DFT results

HSE06 + spin-orbit coupling gives Bi3SbS6 (P2_1/m) an intrinsic Seebeck coefficient at 600 K with DOS scattering of -957 uV/K and an intrinsic Seebeck coefficient at 900 K with DOS scattering of -643 uV/K.

r²SCAN + spin-orbit coupling predicts that PdNi3TiZr2As4 (Pm) (remark: The undoped crystal's own electrons and holes change the coefficient by 10 μV/K or more up to 10²⁰ per cm³ at 300 K, up to 10²¹ at 600 K and up to 10²¹ at 900 K, and the second set's often at heavier doping and lower temperature too. Those values, of which some even have their sign reversed, hang on the overlap, and on giving electrons and holes the same relaxation time. r2SCAN can close a real gap. HSE06 gives these bands no gap) has an intrinsic Seebeck coefficient at room temperature with DOS scattering of 13 uV/K, an intrinsic Seebeck coefficient at 600 K with DOS scattering of 24 uV/K and an intrinsic Seebeck coefficient at 900 K with DOS scattering of 26 uV/K.

HSE06 + spin-orbit coupling gives Ca3IrC3N3 (P6_3/m) an intrinsic Seebeck coefficient at 900 K with DOS scattering of -794 uV/K.

HSE06 + spin-orbit coupling predicts that Bi2Se2S (Immm) has an intrinsic Seebeck coefficient at room temperature with DOS scattering of -113 uV/K, an intrinsic Seebeck coefficient at 600 K with DOS scattering of -104 uV/K and an intrinsic Seebeck coefficient at 900 K with DOS scattering of -87 uV/K.

r²SCAN + spin-orbit coupling gives AlAgTeS (I2_12_12_1) an intrinsic Seebeck coefficient at 900 K with DOS scattering of -818 uV/K.

r²SCAN + spin-orbit coupling predicts that BTe (R-3m) has an intrinsic Seebeck coefficient at 900 K with DOS scattering of 427 uV/K.

r²SCAN + spin-orbit coupling gives hexagonal antiperovskite Ba3SbN (remark: The undoped crystal's own electrons and holes change the coefficient by 10 μV/K or more up to 10¹⁸ per cm³ at 900 K, and the second set's often at heavier doping and lower temperature too. Those values hang on the gap, and on giving electrons and holes the same relaxation time. r2SCAN usually makes a gap too narrow. HSE06 gives these bands a gap of 1.30 eV) an intrinsic Seebeck coefficient at 600 K with DOS scattering of 517 uV/K and an intrinsic Seebeck coefficient at 900 K with DOS scattering of 305 uV/K.

HSE06 gives PbCuTb (P6_3mc) an intrinsic Seebeck coefficient at room temperature with DOS scattering of 10 uV/K, an intrinsic Seebeck coefficient at 600 K with DOS scattering of 25 uV/K and an intrinsic Seebeck coefficient at 900 K with DOS scattering of 36 uV/K.

HSE06 + spin-orbit coupling gives ScTlSe2 (R-3m) an intrinsic Seebeck coefficient at 600 K with DOS scattering of 739 uV/K and an intrinsic Seebeck coefficient at 900 K with DOS scattering of 499 uV/K.

r²SCAN + spin-orbit coupling predicts that Sr2GeTe2S2 (P2_1/m) (remark: The undoped crystal's own electrons and holes change the coefficient by 10 μV/K or more up to 10¹⁸ per cm³ at 600 K and up to 10¹⁹ at 900 K, and the second set's often at heavier doping and lower temperature too. Those values hang on the gap, and on giving electrons and holes the same relaxation time. r2SCAN usually makes a gap too narrow. HSE06 gives these bands a gap of 0.99 eV) has an intrinsic Seebeck coefficient at room temperature with DOS scattering of -162 uV/K, an intrinsic Seebeck coefficient at 600 K with DOS scattering of -165 uV/K and an intrinsic Seebeck coefficient at 900 K with DOS scattering of -155 uV/K.

r²SCAN + spin-orbit coupling gives BeSiAsP (Cc) an intrinsic Seebeck coefficient at 600 K with DOS scattering of 6 uV/K and an intrinsic Seebeck coefficient at 900 K with DOS scattering of -69 uV/K.

HSE06 + spin-orbit coupling gives BiSbTe (Pnma) an intrinsic Seebeck coefficient at room temperature with DOS scattering of 32 uV/K, an intrinsic Seebeck coefficient at 600 K with DOS scattering of 6 uV/K and an intrinsic Seebeck coefficient at 900 K with DOS scattering of -11 uV/K.

r²SCAN + spin-orbit coupling predicts that In2CuPS2 (I-4m2) (remark: The undoped crystal's own electrons and holes change the coefficient by 10 μV/K or more up to 10¹⁸ per cm³ at 300 K, up to 10¹⁹ at 600 K and up to 10²⁰ at 900 K, and the second set's often at heavier doping and lower temperature too. Those values, of which some even have their sign reversed, hang on the gap, and on giving electrons and holes the same relaxation time. r2SCAN usually makes a gap too narrow. HSE06 gives these bands a gap of 0.97 eV) has an intrinsic Seebeck coefficient at room temperature with DOS scattering of -307 uV/K, an intrinsic Seebeck coefficient at 600 K with DOS scattering of -141 uV/K and an intrinsic Seebeck coefficient at 900 K with DOS scattering of -95 uV/K.

r²SCAN + spin-orbit coupling predicts that Tl2Te3 (C2/c) (remark: The undoped crystal's own electrons and holes change the coefficient by 10 μV/K or more up to 10¹⁸ per cm³ at 600 K and up to 10¹⁹ at 900 K, and the second set's often at heavier doping and lower temperature too. Those values, of which some even have their sign reversed, hang on the gap, and on giving electrons and holes the same relaxation time. r2SCAN usually makes a gap too narrow. HSE06 gives these bands a gap of 0.68 eV) has an intrinsic Seebeck coefficient at room temperature with DOS scattering of -691 uV/K, an intrinsic Seebeck coefficient at 600 K with DOS scattering of -410 uV/K and an intrinsic Seebeck coefficient at 900 K with DOS scattering of -290 uV/K.

r²SCAN + spin-orbit coupling gives ZnCu2GeSe4 (I-4) (remark: The undoped crystal's own electrons and holes change the coefficient by 10 μV/K or more up to 10¹⁹ per cm³ at 600 K and up to 10²⁰ at 900 K, and the second set's often at heavier doping and lower temperature too. Those values, of which some even have their sign reversed, hang on the gap, and on giving electrons and holes the same relaxation time. r2SCAN usually makes a gap too narrow. HSE06 gives these bands a gap of 0.99 eV) an intrinsic Seebeck coefficient at room temperature with DOS scattering of -447 uV/K, an intrinsic Seebeck coefficient at 600 K with DOS scattering of -211 uV/K and an intrinsic Seebeck coefficient at 900 K with DOS scattering of -140 uV/K.

r²SCAN + spin-orbit coupling predicts that AuCuSe4 (P2_1/m) (remark: The undoped crystal's own electrons and holes change the coefficient by 10 μV/K or more up to 10¹⁹ per cm³ at 300 K, up to 10²⁰ at 600 K and up to 10²⁰ at 900 K, and the second set's often at heavier doping and lower temperature too. Those values, of which some even have their sign reversed, hang on the gap, and on giving electrons and holes the same relaxation time. r2SCAN usually makes a gap too narrow. HSE06 gives these bands a gap of 0.52 eV) has an intrinsic Seebeck coefficient at room temperature with DOS scattering of -149 uV/K, an intrinsic Seebeck coefficient at 600 K with DOS scattering of -108 uV/K and an intrinsic Seebeck coefficient at 900 K with DOS scattering of -92 uV/K.